[r2SCAN+rVV10] Fd-3m TiW(100) [bcc (100)] on I4/mmm Sr4As2O(001): minimum interfacial distance = 2.74 Å, interfacial dipole = 2.15 eV
[r2SCAN+rVV10] Ba3MgNb2O9(11-20) covered by Nb3Ge(110): minimum interfacial distance = 2.07 Å, interfacial dipole = 0.731 eV
[r2SCAN+rVV10] PbS(100) covered by Ti3AlC(100): minimum interfacial distance = 2.38 Å
[r2SCAN+rVV10] P42/mnm IrO2(100) on F-43m GaN(110): minimum interfacial distance = 1.85 Å, interfacial dipole = 1.01 eV
[r2SCAN+rVV10] hexagonal MoTe2(0001) covered by ScB2(10-11): minimum interfacial distance = 2.70 Å, interfacial dipole = -0.447 eV
[r2SCAN+rVV10] La4O4Se3(110) covered by TaP(001): minimum interfacial distance = 1.88 Å
[r2SCAN+rVV10] P63/mmc Ti2AlC(0001) on P63/mmc BN(0001): minimum interfacial distance = 2.19 Å, interfacial dipole = 1.81 eV
[r2SCAN+rVV10] IrAs3(100) covered by Ru(10-10): minimum interfacial distance = 2.36 Å, interfacial dipole = -0.31 eV
[r2SCAN+rVV10] Cu3NbS4(110) covered by WS2(0001): minimum interfacial distance = 2.21 Å
[r2SCAN+rVV10] rhombohedral Al2O3(01-12) covered by NiGe(001): minimum interfacial distance = 1.92 Å, interfacial dipole = 0.77 eV
[r2SCAN+rVV10] Cd2GeAs4(001) covered by HfW2(100): minimum interfacial distance = 2.53 Å, interfacial dipole = -0.34 eV
[r2SCAN+rVV10] Fm-3m Cu(111) on Pnna BiTaO4(110): minimum interfacial distance = 1.94 Å, interfacial dipole = 0.26 eV